DFT results

r²SCAN gives non-crystalline 63.9SiO$_2$·30.6Y$_2$O$_3$·5.4La$_2$O$_3$ (remark: a learned potential made the glass) a formation energy of -3.406 eV/atom.
r²SCAN gives non-crystalline Si$_{0.66}$Al$_{0.22}$Y$_{0.12}$O$_{1.544}$N$_{0.191}$ (remark: a learned potential made the glass) a formation energy of -2.804 eV/atom.